[r2SCAN shifted to the HSE06 gap] Y4MnS7 [Cm]: long-wavelength index of refraction = 2.50, high-frequency dielectric constant = 6.25, 589 nm refractive index = 2.68, Δn(λ → ∞) = 0.076, birefringence Δn at 589 nm = 0.066, optical absorption edge at 1 μm⁻¹ (direct transitions only) = 2.61 eV
[r2SCAN shifted to the HSE06 gap+SOC] Bi6ZnO8(SO4)2 [C2]: long-wavelength index of refraction = 2.10, high-frequency dielectric constant = 4.43, 589 nm refractive index = 2.17, Δn(λ → ∞) = 0.131, birefringence Δn at 589 nm = 0.150, νd = 23
[r2SCAN shifted to the HSE06 gap] Eu3BiO7 [P-1]: long-wavelength index of refraction = 2.17, high-frequency dielectric constant = 4.69, 589 nm refractive index = 2.34, Δn(λ → ∞) = 0.102, birefringence Δn at 589 nm = 0.122, optical absorption edge at 1 μm⁻¹ (direct transitions only) = 2.58 eV
[r2SCAN+U+rVV10 shifted to the HSE06 gap] V(C4O4)(OH)·3H2O [P-1]: long-wavelength index of refraction = 1.76, high-frequency dielectric constant = 3.10, 589 nm refractive index = 1.82, Δn(λ → ∞) = 0.376, birefringence Δn at 589 nm = 0.436, νd = 16